DFT results

We ran r2SCAN on YSrSi₄N₇ (P6₃mc, No. 186) and found that its distance between the nearest silicon and nitrogen atoms is 1.70 angstrom, its distance between the nearest yttrium and nitrogen atoms is 2.30 angstrom and its distance between the nearest strontium and nitrogen atoms is 2.93 angstrom.

When n-type conduction in BiBaSe₂F (P4/nmm, No. 129) is calculated with HSE06 with spin–orbit coupling, the Seebeck coefficient at 900 K and a carrier concentration of 1e+18 cm⁻³ is -245 uV/K, the Seebeck coefficient at 900 K and a carrier concentration of 1e+19 cm⁻³ is -303 uV/K, the Seebeck coefficient at 900 K and a carrier concentration of 1e+20 cm⁻³ is -171 uV/K and the Seebeck coefficient at 900 K and a carrier concentration of 1e+21 cm⁻³ is -65 uV/K.

We ran revM06 on lanthanum fluoride (LaF₃) (P6₃/mmc, No. 194) and found that its calculated band-gap energy is 11.96 eV. Experimentally, LaF3 (P-3c1) has a band gap of 9.7 eV.

When Cmcm MgTi2O5(110) on C2/c BiVO4(010) is calculated with r²SCAN+rVV10 with HSE06 band edges, the valence band lineup (MgTi₂O₅ measured from BiVO₄) is -0.672 eV and the conduction band lineup (MgTi₂O₅ measured from BiVO₄) is 0.639 eV.

We ran r²SCAN with HSE06 band edges on largely disordered La3Cr on amorphous ZrO2 with 2 O/nm² between them (remark: a learned potential made the glass; doubtful) and found that its Schottky barrier Φp is 4.401 eV.

We ran r²SCAN+U on YMnW2O8 (P1) and found that its compression modulus is 101 GPa.

We ran r2SCAN on Heusler Co2FeGe (Fm-3m) and found that its number of electrons in occupied 4p states per Ge atom is 3.4 and its DOS-weighted average of E − EF over occupied Ge 4p states is -5.06 eV.

We ran r²SCAN+rVV10 on BaNbO₃(100) (Pm3̄m)/NaF(100) (Fm3̄m) and found that its smallest cross-interface atomic separation is 2.24 angstrom and its dipole potential step across the interface is 1.09 eV.

When n-type conduction in LaAsO₃ (P2₁/m, No. 11) is calculated with r²SCAN with spin–orbit coupling, the Seebeck coefficient at 600 K and a carrier concentration of 1e+18 cm⁻³ is -678 uV/K, the Seebeck coefficient at 600 K and a carrier concentration of 1e+19 cm⁻³ is -480 uV/K, the Seebeck coefficient at 600 K and a carrier concentration of 1e+20 cm⁻³ is -286 uV/K and the Seebeck coefficient at 600 K and a carrier concentration of 1e+21 cm⁻³ is -118 uV/K.

We ran r2SCAN on the (101̄0) TaLiO₂ surface (P6₃/mmc, No. 194) (outermost layer Ta (out of TaO₂), subsurface 2 O (out of TaO₂) and 2 Li) and found that its surface energy σ is 1.91 J/m2.

When distrontium rhodate (Sr₂RhO₄) (I4₁/acd, No. 142) is calculated with r2SCAN, the Sr-site Vzz is 5.76 ×10²¹ V/m², the electric field gradient asymmetry η at the strontium nucleus is 0.91, the Sr quadrupolar coupling constant CQ (absolute value) is 42.5 MHz, the highest nuclear quadrupole resonance frequency of strontium is 6.58 MHz, the Rh-site Vzz is 4.98 ×10²¹ V/m² and the electric field gradient asymmetry η at the rhodium nucleus is 0.02.

When Zn₆CuMn (P4/mmm, No. 123) (under biaxial strain of -1% in the (001) plane) is calculated with r2SCAN, the V/N is 13.5 Å^3/atom.

We ran PBEsol on InPt₂Y₂ (Immm, No. 71) and found that its longitudinal wave velocity of the polycrystalline aggregate is 3.973 km/s, its polycrystalline shear wave velocity is 1.910 km/s and its Debye characteristic temperature from elastic data is 230.3 K.

When Sr2AuGa2 (C2/m) is calculated with r2SCAN, the unscreened intraband plasma energy is 2.90 eV, the minimum principal-axis bare plasma energy ħω_p,min is 1.71 eV, the energy of the lowest-lying plasmon is 11.05 eV, the plasmonic quality factor −ε1/ε2 at 633 nm is 0.38, the solar-weighted absorptance of an optically thick sample is 41 % and the visible light transmittance of a 10 nm film is 36 %.

When VNa₂Cl₄ (Cmmm, No. 65) is calculated with HSE06, the calculated band-gap energy is 4.46 eV.

When Cs5Br4Cl (Immm) is calculated with HSE06, the calculated direct band gap is 5.60 eV, the bandgap calculated with spin–orbit coupling (SOC) is 5.44 eV and the calculated smallest same-k valence-to-conduction gap with SOC is 5.44 eV.